Simulation summary

Task: estimate the r2SCAN+U+rVV10 result for Mn3SnCl8 (R-3m).
Answer: nearest-neighbour Mn–Cl distance 2.55 angstrom and nearest-neighbour Sn–Cl distance 2.79 angstrom